Calculated properties

tetragonal ThSiTe (I4/mmm, #139) by r2SCAN → volume of the conventional unit cell 322.9 Å³, number of atoms in the cell 12
hexagonal CaRh₃InGe (P6̄m2, #187) by PBEsol → conventional cell volume (Z = 1) 109.2 Å³, volume per atom 18.21 Å³
tetragonal Zn₂InPN₄ (I4̄, #82) by optB86b-vdW+U → conventional cell volume 183.1 Å³, number of formula units Z 2
BaFe2OS2 (Pmmn) by SevenNet-0 (machine-learned potential) → unit cell volume (Z = 2) 272.3 Å³
tetragonal CeRu₂Si₂ (I4/mmm, #139) by vdW-DF2 → unit-cell volume (10 atoms) 186.3 Å³
tetragonal LiTiF₅ (P4/n, #85) by r²SCAN+rVV10 → unit-cell volume 168.0 Å³, number of formula units Z 2
tetragonal manganese thiogallate (I4̄, #82) by r2SCAN → volume of the unit cell 306.5 Å³, number of atoms in the cell 14
Ni2InSn (P63/mmc) by LDA → unit cell volume (Z = 2) 122.2 Å³